DFT results

compound; space group; method; ε_2 at 0.5 eV excluding the intraband (Drude) term; ε_2 at 0.75 eV excluding the intraband (Drude) term; ε_2 at 1 eV excluding the intraband (Drude) term; ε_2 at 1.25 eV excluding the intraband (Drude) term; ε_2 at 1.5 eV excluding the intraband (Drude) term; ε_2 at 2 eV excluding the intraband (Drude) term
tetragonal Sc2ZrAuN; P4/mmm; r²SCAN; 31; 19; 17; 17; 15; 16